Calculated properties

[HSE] orthorhombic Si2(CN2)N2 in Aea2, No. 41, indium-for-carbon substitution (In_C) (remark: further charges may be stable): transition level above valence band (+2/+1) = 0.95 eV, transition level below conduction band (+2/+1) = 4.84 eV, transition level above valence band (+1/0) = 1.39 eV, transition level below conduction band (+1/0) = 4.40 eV, transition level above valence band (0/-1) = 1.91 eV, transition level below conduction band (0/-1) = 3.88 eV
[r²SCAN] orthorhombic Sr2Zn2Sn3 in Cmcm, No. 63, 119Sn Mössbauer spectroscopy: mean isomer shift against CaSnO3 or SnO2 = 1.98 mm/s
[r²SCAN] orthorhombic PdSeO3 in Pnma, No. 62, at 600 K: frequency below which heat is carried in 100 nm grains (50%) = 62 cm-1, frequency below which heat is carried in 100 nm grains (90%) = 204 cm-1
[r²SCAN] tetragonal La2CuN2 in I4/mmm, No. 139: calculated band gap = 0.00 eV
[r2SCAN+U] triclinic Mn3Nb(PO4)4 in P1, No. 1: calculated least direct gap = 0.58 eV
[r²SCAN] a-Al0.75Mg0.25O1.179N0.131 (remark: a learned potential made the glass): static dielectric constant = 9.515
[r2SCAN with HSE06 band edges] NdOCl in P4/nmm, Fe on Nd's site: zero phonon line (hole capture at charge -1) = 3.12 eV, relaxation energy (hole capture at charge -1) = 1.24 eV, mean phonon energy (hole capture at charge -1) = 56 meV, lower bound on the Huang Rhys factor (hole capture at charge -1) = 22.1, emission peak if radiative (hole capture at charge -1) = 1.88 eV
[r2SCAN+rVV10 with HSE06 band edges] monoclinic K3BAs2 in C2/c, No. 15, carbon-for-arsenic substitution (C_As) (remark: further charges may be stable): zero phonon line (electron capture at charge 0) = 0.75 eV, relaxation energy (electron capture at charge 0) = 0.38 eV, mean phonon energy (electron capture at charge 0) = 38 meV, lower bound on the Huang Rhys factor (electron capture at charge 0) = 9.8, classical barrier to nonradiative capture (electron capture at charge 0) = 0.10 eV, emission peak if radiative (electron capture at charge 0) = 0.38 eV
[r2SCAN+rVV10] WSi2(110)–1L MoTe2 interface: unrelaxed work of separation = 0.974 J/m², spacing = 2.79 Å, work function of the contact = 4.32 eV
[r2SCAN with HSE06 band edges] triclinic Al17O21N3 in P1, No. 1, interstitial nitrogen (N_i) (remark: further charges may be stable): transition level above valence band (+1/0) = 2.27 eV, transition level below conduction band (+1/0) = 3.59 eV
[r²SCAN] monoclinic La3CuAl in C2/m, No. 12: quadrupole coupling size (Al) = 4.18 MHz, highest NQR line (Al) = 1.21 MHz
[r2SCAN+rVV10] monoclinic C13H13N in P2_1, No. 4: energy above hull = 121 meV/atom, cohesive energy = 5.07 eV/atom, density = 1.34 g/cm³
[r2SCAN+rVV10] YbPdBi in F-43m, (110) surface, ending in YbPdBi over YbPdBi: moment within spheres of topmost atoms (Yb) = 0.26 μB
[r²SCAN] orthorhombic Mn2TiTe4 in Cmmm, No. 65: largest atomic moment = 4.38 μB, magnetisation = 0.00 T, size of the spin polarisation at Fermi level = 0.00 %, lead of parallel spins over the best other order = -9 meV per magnetic atom
[r2SCAN+rVV10] trigonal BaAg2(CO3)2 in P-3, No. 147 (remark: elastically unstable): elastic constant (C15) = -1.4 GPa
[r²SCAN] orthorhombic ZrAuInGa in Pmmm, No. 47: absorption of a small sphere in water (400 to 700 nm) = 13 μm²/μm³, absorption of a small sphere in water (700 to 1350 nm) = 5.5 μm²/μm³